[PET-OMat-S (machine-learned potential)] CoNiAl2 (P21), -1% uniaxial strain along [100]: total energy per atom referenced to zero strain = 0.821 meV per atom, axial stress under uniaxial loading (tensile positive) = -2.167 GPa
[r2SCAN+U] CoS2O6 (R-3): highest magnetic moment on any atom = 2.65 μB, saturation magnetisation μ_0M_s = 0.00 T, energy of the lowest non-ferromagnetic order relative to the ferromagnetic state = -4 meV per magnetic atom
[DFT-PBE] Ga4Ir4Sm3 (Immm): shear modulus G = 27 GPa, Young's modulus = 75 GPa
[DFT-PBE] Mn2La3I (P-62m): ΔE_f = 0.2 eV/atom
[DFT (r2SCAN)] MoNi (Pm-3m): cell volume per atom = 13 Å^3/atom
[DFT (r2SCAN)] antiperovskite AlSc3C (Pm-3m): width of the spectral range with hyperbolic behavior = 0.00 eV, C* value in CIELAB colour space = 13, L* value = 74, CIELAB a* = -1, b* = -13, flat-surface solar absorptance = 53 %
[DFT (r2SCAN)] LuPt2Cu (Fm-3m): mass per unit volume = 15.76 g/cm^3, energy of cohesion = 5.67 eV/atom, DOS at the Fermi level = 0.48 per eV per atom
[DFT-PBEsol] AlCu2Ru (P-3m1), at the lattice parameters of AgCu2Al: ρλ along the c-axis = 10.63 10⁻¹⁶ Ω m²
[r2SCAN+rVV10, from the optical spectrum] Ca2AuN (Cmcm): intraband plasma frequency = 1.89 eV
[GFN1-xTB (tight binding)] SnGe13 (Cm): frequency of the lowest Γ-point optical mode (negative values denote imaginary frequencies) = 40.12 cm^-1
[DFT-PBE] PbNa (P4/mmm): frequency of the lowest Γ-point optical mode (negative values denote imaginary frequencies) = 98.88 cm^-1
[DFT (r2SCAN)] Ca2P2S6 (P2_1/c): mass per unit volume = 2.50 g/cm^3, formation energy with respect to competing phases = -126 meV per atom, energy of cohesion = 4.11 eV/atom
[r2SCAN+rVV10] Ba2MgBi6 (Fm-3m): cell volume per atom = 34 Å^3/atom
[DFT (r2SCAN)] Sn5Ca2Sb (P4/mmm): ΔE_f = -0.4 eV/atom
[DFT (r2SCAN)] VNb4Te4 (I4/m): Fermi velocity (RMS average) = 1.95 10⁵ m/s
[PBE+D3(BJ)] ScSbSe2Te (R3m), sheet, 1 layer: cleaving energy = 0.6 J/m^2